- ordered AgCl0.5Br0.5 (100) (Fmm2, orthorhombic), film thickness 11.2 Å: AM05 surface electron affinity χ 4.1 eV
- Nb2O5 (C2), (001) surface, ending in O over Nb, from the bulk band edges: HSE06 surface electron affinity χ 6.5 eV; vs experiment: Nb2O5 (phase not stated): surface electron affinity = 4.33 eV
- C24H24Cl6Cu2N4O8 (P-1), (001) surface, ending in H (out of CuO2H3) over C, N, H (out of CH), CCl, half a plane of H and N, from the bulk band edges: HSE06 surface electron affinity χ 2.8 eV
- KOH (caustic potash) (P21/c, monoclinic), (001) facet, terminated by H over O, from the bulk band edges: HSE06 surface electron affinity χ -0.2 eV
- HgCd2O3 (10-11) (R-3m, rhombohedral), terminated by half a plane of O over Cd, from the bulk band edges: r2SCAN surface electron affinity χ 5.2 eV
- Ga4BAs3Sb2 (R3m), (11-20) surface, 4.0 Å film: HSE06 surface electron affinity χ 3.6 eV
- CdAsP (001) (I212121, orthorhombic), terminated by 2 As over P, from the bulk band edges: HSE06 surface electron affinity χ 4.3 eV
- Ge2SiS4 (110) (P21/c, monoclinic), terminated by GeS over S, from the bulk band edges: HSE06 surface electron affinity χ 3.2 eV
- La4O4Se2S (Amm2), (010) surface, ending in S (out of La4O4Se2S) over La4O4S (out of La4O4Se2S) and La4O4Se2S, from the bulk band edges: HSE06 surface electron affinity χ 2.8 eV
- AgCd2AlS4 (001) (I-42m, tetragonal), terminated by half a plane of Cd over 2 S, from the bulk band edges: HSE06 surface electron affinity χ 3.7 eV